First-principles data

Crystal	Symmetry	Case	Method	Result
Ca2GeSiN4	I-4	C incorporated on the N sublattice	HSE06	E(+3/+2) - E_VBM 0.98 eV; E_CBM - E(+3/+2) 4.03 eV; E(0/-1) - E_VBM 1.81 eV; E_CBM - E(0/-1) 3.20 eV
BaRuO4	P21/c	-	r2SCAN	first-neighbor distance r(Ru–O) 1.76 Å; first-neighbor distance r(Ba–O) 2.72 Å
AgZn2GaSe4	I-42m	-	G0W0 with spin-orbit coupling	calculated bandgap energy 1.91 eV
Mg14NiFeO16	Pmmm	-	r2SCAN+U	bulk modulus K 170 GPa